First-principles data

At the r2SCAN shifted to the HSE06 gap level, AuRhF6 (gold rhodium fluoride) (R-3) shows a refractive index n (λ → ∞) of 3.06, an ε∞ of 9.34, an index of refraction n for 589 nm light of 1.24, a zero-frequency electronic birefringence Δn(0) of 0.355, a birefringence value (Δn) at λ = 589 nm of 0.309 and a direct absorption onset at α = 1 μm⁻¹ of 1.48 eV. At the r2SCAN shifted to the HSE06 gap level, Na3VOS3 (Cmc21) shows a refractive index n (λ → ∞) of 2.12, an ε∞ of 4.51, an index of refraction n for 589 nm light of 2.30, a zero-frequency electronic birefringence Δn(0) of 0.274, a birefringence value (Δn) at λ = 589 nm of 0.409 and an Abbe no. of 6.6. According to r2SCAN+rVV10 shifted to the HSE06 gap, AgSc5Te8 (silver scandium telluride) (F-43m) has a refractive index n (λ → ∞) of 2.99, an ε∞ of 8.92, an index of refraction n for 589 nm light of 3.93, a direct absorption onset at α = 1 μm⁻¹ of 2.03 eV, a calculated E_onset − Eg of 0.62 eV and a direct absorption onset at α = 10 μm⁻¹ of 2.24 eV. At the r2SCAN shifted to the HSE06 gap level, NaCa3RuO6 (sodium calcium ruthenium oxide) (R-3c) shows a refractive index n (λ → ∞) of 2.15, an ε∞ of 4.61, an index of refraction n for 589 nm light of 2.29, a zero-frequency electronic birefringence Δn(0) of 0.043, a birefringence value (Δn) at λ = 589 nm of 0.063 and an Abbe no. of 7.7.